DFT results

Crystal	Symmetry	Functional	Result
InNa₃Cl₆	R-3	GGA-PBEsol	unit cell volume (hexagonal axes, 30 atoms) 750.6 Å³
CsRbAg6Te3S	Cm	GGA-PBEsol	unit cell volume (24 atoms) 813.5 Å³
CeMgInCl6	P-31c	r2SCAN+U	unit cell volume 563.2 Å³; number of atoms in the cell 18
hcp cadmium	-	HSE	unit cell volume (2 atoms) 44.09 Å³